Q: What does DFT (r2SCAN) give for the F 1s XPS peak of BaZn(BO$_{3}$)F (space group P$\bar{6}$) (reference: LiF, in space group 225)?
A: The ΔBE is 1.14 eV, the initial-state CLS is 2.52 eV and the screening correction to the initial-state core-level shift is -1.38 eV.